{"formula": "tetragonal LaCo4B4", "sg": "P42/n", "xc": "r2SCAN meta-GGA", "cohesive energy of the solid [eV atom⁻¹]": 5.65}
{"formula": "triclinic Bi12AuIn19O48", "sg": "P1", "xc": "r2SCANh", "average volume per atom [Å^3/atom]": 14.7}
{"formula": "trigonal ytterbium oxyselenide", "sg": "P-3m1", "xc": "r2SCAN meta-GGA", "Yb magnetic moment [Bohr magnetons]": 0.82, "O magnetic moment [Bohr magnetons]": 0.04, "Se magnetic moment [Bohr magnetons]": 0.07, "lab value": "ordered moment 1.6 μB (for Yb, 1.5 K)"}
{"formula": "BaLa2Mn2O7", "sg": "I4/mmm", "xc": "HSE06 hybrid DFT", "calculated spin-resolved band gap (one channel) [eV]": 4.59}